First-principles data

cubic silver tantalum selenide Ag3TaSe4 (P-43m) (temperature: 300) was studied in r2SCAN+rVV10, where its r2SCAN-BTE phonon thermal conductivity at 300 K, maximised over all directions equals 1.50 W/(m·K), its isotopically pure average lattice thermal conductivity at 300 K (r2SCAN, BTE) equals 1.50 W/(m·K), its four-phonon (4ph) share of scattering among the phonons responsible for heat transport at 300 K from the Peierls–Boltzmann equation in r2SCAN equals 45.1 %, its r2SCAN BTE mean free path Λ_50 at 50% thermal conductivity accumulation at 300 K equals 38.3 nm, its r2SCAN-BTE κ_l ∥ a at 300 K equals 1.50 W/(m·K) and its κ_L along b at 300 K (r2SCAN, phonon BTE) equals 1.50 W/(m·K).